DFT (r2SCAN) predicts that PdPtIn in #12 has a shear modulus of 52.5 GPa, a Young's modulus of 143 GPa, a Poisson ratio of 0.36, a density of 13.9 g/cm³, a hydrostatic bulk modulus of 169 GPa and a universal anisotropy index of 0.69. r2SCAN+rVV10 gives CeBr2Cl2 in #13 a field gradient Vzz (Ce) of -5.41 ×10²¹ V/m², a field gradient's asymmetry (Ce) of 0.91, a field gradient Vzz (Br) of 5.32 ×10²¹ V/m², a field gradient's asymmetry (Br) of 0.42, a quadrupole coupling size (Br) of 39.7 MHz and a highest NQR line (Br) of 20.4 MHz. HISS predicts that the (100) surface of RbCuCl3 in I4/mmm (13.6 Å film) has a theoretical smallest direct gap of 0.541 eV. DFT (r2SCAN) predicts that TaRuP in #216 has a lowest optical phonon at the zone centre (negative if imaginary) of 218.9 cm⁻¹, a mean lattice thermal conductivity at 300 K of 35.96 W/(m K) and a mean lattice thermal conductivity at 300 K with a single isotope of each element of 37.05 W/(m K). DFT (r2SCAN) gives L12 La3In a Curie temperature of 89 K, a mean field temperature of 122 K, a Curie Weiss temperature of 122 K and a magnon bandwidth of 353 meV. r2SCAN+U gives CuMnWO6 in #102 an electrons per atom (filled shells, O 2p) of 4.9 and a band centre from the valence band top (filled shells, O 2p) of -3.56 eV. DFT (r2SCAN) predicts that Ba5Ni2Bi in #140 has a density of 5.58 g/cm³, an energy above competing phases of 106 meV/atom, a cohesive energy of 3.01 eV/atom and a states at Fermi level of 0.59 per eV per atom. DFT (r2SCAN) predicts that Ti6CrFe5N2(0001) in #166 has a surface energy of 2.25 J/m2. r2SCAN+rVV10 shifted to the HSE06 gap gives BaAu2Br8 in I422 a theoretical onset above band gap of 0.26 eV, an onset of direct absorption at 10 per μm of 2.29 eV, a direct absorption at 589 nm of 5.3 per μm and an efficiency of an ideal solar cell 0.5 μm thick by direct absorption of 20.3 %. DFT (r2SCAN) predicts that Re7B3 in #186 has a states at Fermi level with spin-orbit coupling of 0.51 per eV per atom. r2SCAN with HSE06's shift gives amorphous Se-Sb-As-Te (30 at.% Sb, 22 at.% As and 17 at.% Te, balance Se) (remark: a learned potential made the glass) a refractive index at 1550 nm of 3.920. DFT (r2SCAN) gives Mg4Ag3Al in P4/mmm a shear modulus of 25.5 GPa, a Young's modulus of 67.7 GPa, a Poisson ratio of 0.33, a density of 5.09 g/cm³, a hydrostatic bulk modulus of 66.2 GPa and a universal anisotropy index of 7.2. DFT (r2SCAN) gives Y2Ag3Zn in #69 a resistivity times mean free path along worst axis of 16.0 ×10⁻¹⁶ Ω m². r2SCAN with HSE06 band edges predicts that Zn on Sn's site in BeZnSn2As4 in I-4 (site 2b at 0 0 0.5, in the growth that favours it most) (remark: further charges may be stable) has a formation energy with Fermi level in mid gap of 0.22 eV. DFT (PBEsol) predicts that Cd3S2Se in #36 has a lowest optical phonon at the zone centre (negative if imaginary) of 38.24 cm⁻¹, a mean lattice thermal conductivity at 300 K of 7.868 W/(m K) and a mean lattice thermal conductivity at 300 K with a single isotope of each element of 8.064 W/(m K). DFT (r2SCAN) gives TiTaW3 in #8 a resistivity times mean free path along worst axis of 12.9 ×10⁻¹⁶ Ω m².